Sr2Bi4Sb (Fmmm)
functional: r²SCAN+rVV10
reflectivity (450 nm): 60 %
reflectivity (550 nm): 76 %
reflectivity (633 nm): 81 %
reflectivity (650 nm): 81 %

NaCa2Al2(PO4)2(OH)F4·2H2O (P21/m)
functional: r2SCAN
E above hull: 0.0 meV per atom
E$_{coh}$ per atom: 5.10 eV/atom
density ρ: 2.99 g cm⁻³
experiment: density = 2.962 g/cm³ (morinite)

BiInS$_3$ (bismuth indium sulfide) (Pnma, no. 62)
functional: HSE06
high-frequency dielectric constant ε$_∞$: 8.40
refractive index n: 2.90
birefringence: 0.252
R (below E$_g$): 0.237
electronic polarizability α$_e$: 20.3 Å³ per formula unit

Ba3GaAs3 (Cmce)
functional: r²SCAN+rVV10
average Bader charge of Ba: 1.32 e
average Bader charge of Ga: 0.50 e
average Bader charge of As: -1.49 e

Cd5SSeTe3 (R3m), R3m order with 14% unlike pairs
functional: PBEsol
average volume per atom: 31.0 A^3/atom

alpha-alumina, complex formed by La replacing Al and an Al-site vacancy
functional: PBE0
remark: La_Al–v_Al(-3) may not be converged; La_Al–v_Al can rearrange into a lower defect
transition level ε(−3/−1) measured from the VBM: 2.78 eV

intermetallic VCo(211) surface (Pm$\bar{3}$m, no. 221)
functional: r2SCAN
γ$_{surf}$: 3.04 J/m²

C4H14Cl2N2Pd (P21/c)
functional: HSE06
calculated band gap: 4.18 eV

RbAgZrSe2S (P21/m)
functional: r²SCAN+rVV10
electron effective mass m*: 0.78 m_0

B$_2$PAs (I$\bar{4}$2d, no. 122), (100) in-plane biaxial strain of +0.8%
functional: HSE06
calculated band gap: 1.78 eV

3R-CaGe2 (R-3m), electrons
functional: r²SCAN + spin-orbit coupling
remark: The undoped crystal's own electrons and holes change the coefficient by 10 μV/K or more up to 10²¹ per cm³ at 300 K, up to 10²¹ at 600 K and up to 10²¹ at 900 K, and the second set's often at heavier doping and lower temperature too. Those values hang on the overlap, and on giving electrons and holes the same relaxation time. r2SCAN can close a real gap
thermopower S with 1e+18 carriers/cm³ at 900 K: -51 uV/K
thermopower S with 1e+19 carriers/cm³ at 900 K: -51 uV/K
thermopower S with 1e+20 carriers/cm³ at 900 K: -55 uV/K
thermopower S with 1e+21 carriers/cm³ at 900 K: -66 uV/K

intermetallic TaCuSn$_2$ (P4/nmm, no. 129)
functional: r2SCAN
bare conduction-electron plasma energy E$_p$: 1.81 eV
smallest eigenvalue of the unscreened plasma frequency tensor: 1.35 eV
lowest plasmon energy: 16.30 eV
solar-weighted absorptance of an optically thick sample: 45 %
luminous transmittance of a 10 nm thick film: 15 %
spectral extent of optical hyperbolicity: 0.00 eV